Computed values

Within PET-OMat-S (machine-learned potential), ordered Hf<sub>2</sub>Nb<sub>2</sub>In<sub>0.5</sub>Ga<sub>0.5</sub> (Cmmm) is found to have a V/N of 19.9 A^3/atom.
Na<sub>2</sub>P<sub>2</sub>S<sub>6</sub> (P2<sub>1</sub>/m) was studied in r²SCAN, where its formation energy from the elements equals -0.70 eV atom⁻¹.